Computed values

crystal; symmetry; case; functional; average DOS within approximately ±0.2 eV of the Fermi level [states/eV per atom]; degree of spin polarisation around EF [%]; largest on-site spin moment [μ_B]
MnCo7; No. 225; external pressure of 3 GPa; PBEsol; 1.450; -16.03; 1.781